Computed values

## CaGa2(SeO3)4 in P-1
DFT-r2SCAN results
volume of the unit cell: 502.0 Å³
number of atoms in the cell: 38
volume per atom: 13.21 Å³

## Ca7Cu8ZnO16 in P4mm
DFT-HSE06 results
unit-cell volume (Z = 1): 377.9 Å³

## MnFe2Co8Ni in Cmm2
DFT-PBE results
cell volume V (24 atoms): 268.5 Å³

## Cr2SbAsO6 in Pmc21
DFT-r2SCAN results
volume of the conventional unit cell (Z = 2): 219.6 Å³
volume per atom: 10.98 Å³

## PbZrSe3 in Cm
rev-vdW-DF2 results
unit-cell volume: 271.6 Å³
number of formula units Z: 2

## MnP in Cmcm
DFT-HSE06 results
cell volume V: 88.21 Å³
number of formula units Z: 4

## Mn2MoO5 in I41/amd
DFT-r2SCAN results
unit cell volume (Z = 4): 440.6 Å³
volume per atom: 13.77 Å³

## Sm4GaSbS9 in Aea2
r²SCAN-L results
unit cell volume (120 atoms): 2758 Å³
volume per atom: 22.98 Å³

## Sr2CuPBi in P21/m
HISS results
volume of the unit cell: 303.1 Å³
number of formula units Z: 2
volume per atom: 30.31 Å³

## Pb4SnS2Se3 in R-3m
DFT-r2SCAN results
volume of the unit cell (hexagonal axes, Z = 3): 837.1 Å³

## InAs
PBEsol+D3 results
volume of the unit cell (8 atoms): 224.3 Å³

## C6H13ClN2 in Cmc21
rev-vdW-DF2 results
unit cell volume (88 atoms): 708.8 Å³

## W2Rh3Ir3 in Amm2
DFT-r2SCAN results
unit cell volume (Z = 2): 227.8 Å³

## MnSc2HfSe6 in Fdd2
r²SCAN+rVV10 results
conventional cell volume: 1880 Å³
number of atoms in the cell: 80

## FeN2 in Pnnm
PET-OMat-S (machine-learned potential) results
unit cell volume: 45.91 Å³
number of atoms in the cell: 6

## K2Sn2S3 in I213
r²SCAN+rVV10 results
cell volume V: 875.0 Å³
number of atoms in the cell: 28

## In10GaSn in C2
AM05 results
cell volume V (Z = 2): 615.6 Å³

## ordered Al0.75In0.25N in Pm-3m
DFT-PBEsol results
cell volume: 76.79 Å³
number of atoms in the cell: 8

## Mg2Hg2STe3 in Pmm2
DFT-PBEsol results
volume of the unit cell (8 atoms): 249.4 Å³
volume per atom: 31.17 Å³

## Pb2SeS3 in Fmm2
DFT-HSE06 results
volume of the unit cell (24 atoms): 588.9 Å³
volume per atom: 24.54 Å³

## BiIn3Se6 in Pm
PET-OMat-S+D3(BJ) (machine-learned potential) results
cell volume V (Z = 1): 258.3 Å³

## Y4In3Ga in P4/mmm
DFT-r2SCAN results
volume of the unit cell: 204.0 Å³
number of formula units Z: 1

## Si3NbC4 in Cmmm
DFT-PBE results
unit-cell volume (Z = 2): 149.1 Å³

## Ag3In4Sn in P4mm
MACE-MPA-0 (machine-learned potential) results
cell volume V: 184.3 Å³
number of atoms in the cell: 8
volume per atom: 23.04 Å³

## Cu4ZnCdAl2Te8 in Amm2
DFT-r2SCAN results
unit cell volume: 889.7 Å³
number of formula units Z: 2
volume per atom: 27.80 Å³

## Rh2GaAs in Pmc21
HSE12 results
volume of the unit cell (8 atoms): 120.0 Å³

## Mn2C in I4/mcm
DFT-PBEsol results
unit cell volume: 99.33 Å³
number of formula units Z: 4

## FeSi-type ReSi
DFT-PBEsol results
unit cell volume: 108.1 Å³
number of formula units Z: 4

## Ta2CP in P4/mmm
DFT (LDA) results
unit cell volume (4 atoms): 52.64 Å³

## TaV2Ga2 in P4/mbm
DFT-r2SCAN results
cell volume V (10 atoms): 148.6 Å³

## WC-type NbN in P-6m2
DFT-PBE results
conventional cell volume: 21.86 Å³
number of atoms in the cell: 2

## CaEu4O5 in I4/m
DFT-r2SCAN results
unit cell volume: 313.4 Å³
number of atoms in the cell: 20